When a native oxygen interstitial (O_i) in sinoite (disilicon dinitride oxide) is calculated with r2SCAN with HSE06 band edges (remark: further charges may be stable), the zero phonon line (electron capture at charge 0) is 3.53 eV and the relaxation energy (electron capture at charge 0) is 3.79 eV.